LuYV<sub>2</sub>O<sub>8</sub> in No. 119 by r2SCAN => n(V 3d) per atom summed over filled states 2.9, band center ε_3d − E<sub>VBM</sub> of occupied V states -3.06 eV, n(O 2p) per atom summed over filled states 4.8, band center ε_2p − E<sub>VBM</sub> of occupied O states -1.99 eV
Hf2Rh5AlB2 in P4/mbm by r2SCAN => n(Hf 5d) per atom summed over filled states 2.8, occupied Hf 5d band center relative to the Fermi level -3.78 eV, n(Rh 4d) per atom summed over filled states 8.2, occupied Rh 4d band center relative to the Fermi level -3.81 eV, n(Al 3p) per atom summed over filled states 2.2, occupied Al 3p band center relative to the Fermi level -4.00 eV
CsBaUSe<sub>4</sub> in No. 63 by r2SCAN+rVV10 => n(Cs 5p) per atom summed over filled states 6.0, band center ε_5p − E<sub>VBM</sub> of occupied Cs states -7.65 eV, n(Ba 5p) per atom summed over filled states 6.0, band center ε_5p − E<sub>VBM</sub> of occupied Ba states -13.39 eV, n(U 6d) per atom summed over filled states 2.8, n(U 5f) per atom summed over filled states 2.9
Rh2CuZn in Cm by r2SCAN => n(Rh 4d) per atom summed over filled states 8.5, occupied Rh 4d band center relative to the Fermi level -2.64 eV, n(Cu 3d) per atom summed over filled states 9.7, occupied Cu 3d band center relative to the Fermi level -2.83 eV, n(Zn 3d) per atom summed over filled states 10, occupied Zn 3d band center relative to the Fermi level -7.26 eV
SrNi<sub>4</sub>Ge<sub>2</sub> in No. 140 by r2SCAN => n(Ni 3d) per atom summed over filled states 8.9, occupied Ni 3d band center relative to the Fermi level -1.83 eV, n(Ge 4s) per atom summed over filled states 1.5, occupied Ge 4s band center relative to the Fermi level -9.38 eV, n(Ge 4p) per atom summed over filled states 3.3, occupied Ge 4p band center relative to the Fermi level -3.75 eV
FeGeAsO in No. 129 by r2SCAN+rVV10 => n(As 4s) per atom summed over filled states 1.7, occupied As 4s band center relative to the Fermi level -11.34 eV, n(As 4p) per atom summed over filled states 3.2, occupied As 4p band center relative to the Fermi level -4.36 eV, n(O 2p) per atom summed over filled states 5.2, occupied O 2p band center relative to the Fermi level -5.32 eV
InAg2Dy in Fm-3m by r2SCAN => n(Dy 5d) per atom summed over filled states 2.4, occupied Dy 5d band center relative to the Fermi level -2.37 eV, n(Ag 4d) per atom summed over filled states 9.7, occupied Ag 4d band center relative to the Fermi level -5.24 eV, n(In 5s) per atom summed over filled states 1.2, occupied In 5s band center relative to the Fermi level -6.01 eV
YHBrCl in No. 160 by r2SCAN+rVV10 => n(Y 4d) per atom summed over filled states 1.8, n(H 1s) per atom summed over filled states 1.2, band center ε_1s − E<sub>VBM</sub> of occupied H states -2.10 eV, n(Br 4p) per atom summed over filled states 5.3, band center ε_4p − E<sub>VBM</sub> of occupied Br states -1.82 eV, n(Cl 3p) per atom summed over filled states 5.4